According to a dielectric-dependent hybrid + SOC, the junction between YInO₃ and CaSnO₃ (substrate: YInO₃(001)) has a hole barrier from the first layer into the second of 1.085 eV, a calculated first layer's gap of 4.797 eV and a calculated second layer's gap of 4.714 eV. According to r²SCAN, TiBiSe₂ [C2/c] has an elastic constant (C11) of 151 GPa, an elastic constant (C12) of 34.7 GPa, an elastic constant (C13) of 40.4 GPa, an elastic constant (C22) of 90.1 GPa, an elastic constant (C23) of 27.7 GPa and an elastic constant (C33) of 88.7 GPa. At the r2SCAN with HSE06 band edges level, Cu_Zn in InZn₂CuSe₄ [I-42m] shows a transition level above valence band (0/-1) of 0.68 eV and a transition level below conduction band (0/-1) of 0.76 eV. At the r²SCAN level, Zr3GaC [Pm-3m] shows a volume of 18.2 Å³ per atom.